DFT results

Task: estimate the DFT (r2SCAN) result for orthorhombic KCdF3 in Pnma.
Answer: electron Frohlich coupling 4.57, electron polaron binding 175 meV, electron polaron mass 1.6 m_e and mean longitudinal polar phonon 36 meV

Task: estimate the DFT (r2SCAN) result for Ho<sub>2</sub>Ge<sub>2</sub>O<sub>7</sub> in P4<sub>1</sub>2<sub>1</sub>2, #92.
Answer: electron Frohlich coupling 1.95, electron polaron binding 124 meV, electron polaron mass 0.64 m_e and mean longitudinal polar phonon 62 meV

Task: estimate the r2SCAN+rVV10 and r2SCAN result for ordered MgSn<sub>0.5</sub>Si<sub>0.5</sub>As<sub>2</sub> in I-4, #82.
Answer: electron Frohlich coupling 0.172, electron polaron binding 6.2 meV, electron polaron mass 0.16 m_e, hole Frohlich coupling 0.318, hole polaron binding 12 meV and mean longitudinal polar phonon 36 meV

Task: estimate the DFT (r2SCAN) result for BaCaSi in Pnma, #62.
Answer: electron Frohlich coupling 0.502, electron polaron binding 13 meV, electron polaron mass 0.33 m_e, hole Frohlich coupling 0.897 and hole polaron binding 23 meV

Task: estimate the DFT (r2SCAN) result for 6H-Ba<sub>4</sub>Ta<sub>2</sub>O<sub>9</sub> in P6<sub>3</sub>/m, #176.
Answer: electron Frohlich coupling 3.83, electron polaron binding 201 meV, electron polaron mass 2.6 m_e and mean longitudinal polar phonon 50 meV

Task: estimate the DFT (r2SCAN) result for Ca<sub>2</sub>HfO<sub>4</sub> in Pbam, #55.
Answer: electron Frohlich coupling 2.54, electron polaron binding 182 meV, electron polaron mass 1.2 m_e, hole Frohlich coupling 5.12, hole polaron binding 385 meV and mean longitudinal polar phonon 69 meV

Task: estimate the DFT (r2SCAN) result for PtSnS in Pca2<sub>1</sub>, #29.
Answer: electron Frohlich coupling 0.183, electron polaron binding 4.3 meV, electron polaron mass 0.23 m_e and mean longitudinal polar phonon 24 meV

Q: What does DFT (r2SCAN) give for CaSeO<sub>3</sub> in P2<sub>1</sub>/c, #14?
A: The electron Frohlich coupling is 3.81, the electron polaron binding is 222 meV, the electron polaron mass is 3.9 m_e, the hole Frohlich coupling is 6.55 and the mean longitudinal polar phonon is 55 meV.

Q: What does DFT (r2SCAN) give for monoclinic Sr<sub>2</sub>CaWO<sub>6</sub>?
A: The electron Frohlich coupling is 3.06, the electron polaron binding is 216 meV, the electron polaron mass is 2.1 m_e and the mean longitudinal polar phonon is 68 meV.

Task: estimate the DFT (r2SCAN) result for Bi<sub>2</sub>CuScS<sub>5</sub> in Cmc2<sub>1</sub>, #36.
Answer: electron Frohlich coupling 0.882, electron polaron binding 24 meV, electron polaron mass 0.44 m_e, hole Frohlich coupling 1.54, hole polaron binding 42 meV and mean longitudinal polar phonon 27 meV

Q: What does r2SCAN+rVV10 and r2SCAN give for Sb<sub>2</sub>TeS<sub>2</sub> in C2/m, #12?
A: The electron Frohlich coupling is 0.919, the electron polaron binding is 20 meV, the electron polaron mass is 0.49 m_e and the mean longitudinal polar phonon is 21 meV.

Q: What does DFT (r2SCAN) give for gamma-BaAlF<sub>5</sub>?
A: The electron Frohlich coupling is 5.16, the electron polaron binding is 211 meV, the electron polaron mass is 2.2 m_e, the hole Frohlich coupling is 24.3 and the mean longitudinal polar phonon is 38 meV.